With r2SCAN with spin–orbit coupling, we obtain for electrons in orthorhombic lead zirconate (PbZrO3) (Amm2, orthorhombic) a Seebeck coefficient (1e+18 cm⁻³ doping, 600 K) of -532 μV/K, a Seebeck coefficient (1e+19 cm⁻³ doping, 600 K) of -335 μV/K, a Seebeck coefficient (1e+20 cm⁻³ doping, 600 K) of -153 μV/K and a Seebeck coefficient (1e+21 cm⁻³ doping, 600 K) of -47 μV/K. Calculations on orthorhombic Zn4Sb2Te3 (P2_12_12, orthorhombic) with r2SCAN+rVV10 yield a net magnetization of 0.00 μB per atom.